- Mg3In7 (C2/m): DFT (r2SCAN) permittivity at 633 nm (ε1) -41, permittivity at 633 nm (ε2) 17
- Cu2Ag5 (C2/m): DFT (r2SCAN) permittivity at 633 nm (ε1) -15, permittivity at 633 nm (ε2) 2.6
- EuAl2Ge2 (P-3m1): DFT (r2SCAN) permittivity at 633 nm (ε1) 13, permittivity at 633 nm (ε2) 11
- Zn$_4$Cu$_8$Sc (I4/mmm): DFT (r2SCAN) permittivity at 633 nm (ε1) -14, permittivity at 633 nm (ε2) 11